DFT results

Task: estimate the DFT (r2SCAN) result for LiY2AgSe4 [P2/m, No. 10].
Answer: me* 0.66 m_e

Q: What does r2SCAN+U give for wurtzite CoO [P63mc]?
A: The me* is 0.39 m_e.

Q: What does WC give for GaB3N4 [P-43m, No. 215]?
A: The me* is 0.50 m_e.

Task: estimate the DFT (r2SCAN) result for TbDy2YN4 [P2/m, No. 10].
Answer: me* 0.19 m_e